r2SCAN predicts that ordered Hf0.5Zr0.5Cr2 (space group P-3m1) has a unit cell volume (12 atoms) of 177.7 Å³ and a volume per atom of 14.81 Å³.
r2SCAN+rVV10 gives SbSe3Y3 (space group I4132) a unit cell volume of 1643 Å³ and a number of formula units Z of 8.
LDA gives INaO6Sr2 (space group R-3) a volume of the conventional unit cell (hexagonal axes) of 395.4 Å³, a number of formula units Z of 3 and a volume per atom of 13.18 Å³.
r2SCAN gives GaRh4Sc2Zn (space group P4/mmm) a unit cell volume (Z = 1) of 118.3 Å³.
r2SCAN gives CuKS (space group Cmcm) a unit cell volume of 299.9 Å³ and a number of atoms in the cell of 12.
PBEsol predicts that Ag2CuSbTe4 (space group I-42m) has a unit cell volume of 484.5 Å³ and a number of atoms in the cell of 16.
PET-OMAD-S (machine-learned potential) predicts that Al3InSb4 (space group Pmm2) (remark: doubtful: it relaxed to a cell whose proportions differ from the given one's by over 8%) has a unit cell volume of 233.1 Å³ and a number of formula units Z of 1.
r2SCAN gives AuCa2Sn (space group Amm2) a unit cell volume of 216.6 Å³ and a number of atoms in the cell of 8.
r2SCAN predicts that AsKN2Zr2 (space group P-3m1) has a unit-cell volume (Z = 1) of 103.2 Å³.
PBE gives LuO3Y (space group P3m1) a unit cell volume of 201.5 Å³ and a number of formula units Z of 3.
r2SCAN gives Ga3Hf2Ni (space group R-3m) a volume of the unit cell (hexagonal axes) of 282.6 Å³, a number of atoms in the cell of 18 and a volume per atom of 15.70 Å³.
PET-MAD-S 1.6 (machine-learned potential) gives B3O10SbZn4 (space group Cm) a unit cell volume (Z = 2) of 396.5 Å³ and a volume per atom of 11.01 Å³.
PBEsol predicts that MoN4WZn2 (space group P-6m2) has a cell volume of 77.45 Å³ and a number of formula units Z of 1.
optB88-vdW predicts that ordered In2S0.5Se0.5Te2 (space group Cm) has a unit-cell volume (20 atoms) of 611.0 Å³.
AM05 gives AsCl3FRb (space group P1) a unit cell volume of 193.2 Å³ and a number of atoms in the cell of 6.
r2SCAN+rVV10 gives RuCu3Al2 (space group Cmmm) a unit-cell volume (Z = 2) of 151.8 Å³ and a volume per atom of 12.65 Å³.
PET-OMAD-S (machine-learned potential) gives ordered Hg0.5Mg0.5Se (space group P63mc) a volume of the unit cell (8 atoms) of 219.7 Å³.
WC gives Ni3Si (space group Pm-3m) a unit cell volume of 41.60 Å³, a number of atoms in the cell of 4 and a volume per atom of 10.40 Å³.
PET-OMAD-S (machine-learned potential) gives InMo3Te3 (space group P63/m) a volume of the conventional unit cell of 345.6 Å³ and a number of formula units Z of 2.
LDA gives rock-salt InN (space group Fm-3m) a cell volume V of 99.14 Å³ and a number of formula units Z of 4.
MACE-MPA-0 (machine-learned potential) gives Co4MoNb (space group F-43m) a unit-cell volume of 297.5 Å³, a number of atoms in the cell of 24 and a volume per atom of 12.40 Å³.
LDA gives CaMg2Te3 (space group C2/m) a volume of the unit cell (12 atoms) of 320.8 Å³ and a volume per atom of 26.73 Å³.
PET-OMat-S (machine-learned potential) gives Cu2LiP2Sm (space group P-3m1) a unit cell volume (Z = 1) of 92.80 Å³.
PET-MAD-S 1.6 (machine-learned potential) gives C3Nb2Ta (space group P-6m2) a unit cell volume of 157.1 Å³ and a number of formula units Z of 2.